Calculated properties

C14H14Cl2N4Pb [P2/c, No. 13]
functional: hybrid DFT (HSE06)
calculated bandgap energy: 2.85 eV